Q: What does HSE06 give for Ag₄TaNb₃O₁₂ [Im3̄m, No. 229]?
A: The unit cell volume (40 atoms) is 493.8 Å³.

Q: What does r2SCAN give for BiSbIn₆S₁₂ [Pm, No. 6]?
A: The unit cell volume (20 atoms) is 480.0 Å³ and the volume per atom is 24.00 Å³.

Q: What does PBE give for WC-type HfS [P6̄m2, No. 187]?
A: The unit cell volume is 34.45 Å³ and the number of formula units Z is 1.

Q: What does r2SCAN give for Ra₂YPaO₆ [R3̄, No. 148]?
A: The unit cell volume (hexagonal axes) is 519.6 Å³ and the number of atoms in the cell is 30.

Q: What does LDA give for V₃Al₃Bi₂Sb [C2, No. 5]?
A: The unit cell volume is 307.9 Å³ and the number of formula units Z is 2.

Q: What does HSE06 give for Hf₂Cu₂GaSiAs₂ [P4̄m2, No. 115]?
A: The unit cell volume (8 atoms) is 129.3 Å³.

Q: What does optB88-vdW give for MgRhPdGa [F4̄3m, No. 216]?
A: The unit cell volume (16 atoms) is 238.3 Å³ and the volume per atom is 14.90 Å³.

Task: estimate the r2SCAN+rVV10 result for Cs₂AgInP₂ [Ibam, No. 72].
Answer: unit cell volume (Z = 4) 738.0 Å³

Task: estimate the PET-OMAD-S (machine-learned potential) result for GaB₄P₄Sb [I4̄, No. 82].
Answer: unit cell volume (Z = 2) 281.1 Å³ and volume per atom 14.05 Å³

Task: estimate the MEAM (force field) result for Cr₃Fe [R3̄m, No. 166].
Answer: unit cell volume (hexagonal axes, 12 atoms) 142.3 Å³

Task: estimate the r2SCAN+rVV10 result for HoYCBr₂ [P3m1, No. 156].
Answer: unit cell volume (5 atoms) 117.0 Å³ and volume per atom 23.41 Å³

Q: What does r2SCAN give for TbCuS₂ [P2₁/c, No. 14]?
A: The unit cell volume (Z = 4) is 298.4 Å³.

Task: estimate the MACE-MPA-0 (machine-learned potential) result for Pt₂PdNiSi₄ [Pm, No. 6].
Answer: unit cell volume (8 atoms) 114.9 Å³ and volume per atom 14.36 Å³

Q: What does r2SCAN+SOC give for TiGaSb [P4/nmm, No. 129]?
A: The unit cell volume (Z = 2) is 115.4 Å³.

Task: estimate the r2SCAN result for LiCaAlF6 [P-31c].
Answer: unit cell volume 207.9 Å³ and number of atoms in the cell 18

Task: estimate the vdW-DF-C09 result for Ni₃PtO₈ [P3̄m1, No. 164].
Answer: unit cell volume (Z = 1) 118.4 Å³ and volume per atom 9.864 Å³

Task: estimate the r2SCAN result for Lu₃NiPd₂Pb₃ [P6̄, No. 174].
Answer: unit cell volume 190.9 Å³ and number of formula units Z 1

Q: What does r2SCAN give for CdAu5Ag2 [Immm]?
A: The unit cell volume is 283.0 Å³ and the number of formula units Z is 2.

Q: What does PBEsol give for Zr₄FeNiAs₂ [Pm, No. 6]?
A: The unit cell volume is 137.5 Å³ and the number of atoms in the cell is 8.

Task: estimate the LDA result for LaAgMgAl4 [P4/mmm].
Answer: unit cell volume 142.1 Å³, number of atoms in the cell 7 and volume per atom 20.30 Å³

Q: What does r2SCAN give for Ni₄Ga₃Al [P4/mmm, No. 123]?
A: The unit cell volume is 94.96 Å³ and the number of formula units Z is 1.

Q: What does vdW-DF-C09 give for Mo₂SSe₂Te [P3m1, No. 156]?
A: The unit cell volume is 124.5 Å³, the number of atoms in the cell is 6 and the volume per atom is 20.75 Å³.

Task: estimate the r2SCAN+rVV10 result for SrYCuTeS₂ [Cmcm, No. 63].
Answer: unit cell volume 609.6 Å³, number of atoms in the cell 24 and volume per atom 25.40 Å³

Q: What does PBE give for ZrCo₃B₃C [P6₃/m, No. 176]?
A: The unit cell volume is 144.6 Å³ and the number of formula units Z is 2.

Task: estimate the TPSSh result for Cu₂SrSnSe₄ [I4̄2m, No. 121].
Answer: unit cell volume (Z = 2) 397.2 Å³ and volume per atom 24.82 Å³

Q: What does PBE give for Fe₂PtCo [Pmmm, No. 47]?
A: The unit cell volume (Z = 1) is 51.12 Å³.

Q: What does PBEsol+D3(BJ)-ATM give for RbKLi2Se2 [P4mm]?
A: The unit cell volume is 140.1 Å³ and the number of formula units Z is 1.

Q: What does rev-vdW-DF2 give for Hf₂Pt₂SSe₇ [P3m1, No. 156]?
A: The unit cell volume (12 atoms) is 272.5 Å³.

Q: What does PET-OMAD-S (machine-learned potential) give for Ge₃Pb₆C [R3m, No. 160]?
A: The unit cell volume (hexagonal axes, Z = 3) is 920.3 Å³.

Task: estimate the MACE-MPA-0 (machine-learned potential) result for AlGaO₃ [R3c, No. 161].
Answer: unit cell volume (hexagonal axes, 30 atoms) 279.4 Å³ and volume per atom 9.312 Å³

Task: estimate the PET-OMat-S (machine-learned potential) result for W₂IrPt [Pmm2, No. 25].
Answer: unit cell volume (Z = 1) 61.39 Å³

Task: estimate the HSE06 result for LaInSeS [Pm].
Answer: unit cell volume (4 atoms) 102.0 Å³